formula	functional	remark	valence band offset ΔE_v (positive if lower in the top layer) [eV]
ZrSSe on WSi2N4	r2SCAN+rVV10 with HSE06 band edges	this method failed a lab check: barrier for holes	0.651
bilayer with MgAl2S4 on top of MoSe2	r2SCAN+rVV10 with HSE06 band edges	this method failed a lab check: barrier for holes	0.333
bilayer with ZrNBr on top of In2Se3-oct	r2SCAN+rVV10 with HSE06 band edges	this method failed a lab check: barrier for holes	0.115
phosphorene on PtSeTe	r2SCAN+rVV10 with HSE06 band edges	this method failed a lab check: barrier for holes	0.464
bilayer with ZrNBr on top of MoSe2	r2SCAN+rVV10 with HSE06 band edges	this method failed a lab check: barrier for holes	1.396
bilayer with CaI2 on top of HfS3	r2SCAN+rVV10 with HSE06 band edges	this method failed a lab check: barrier for holes	0.528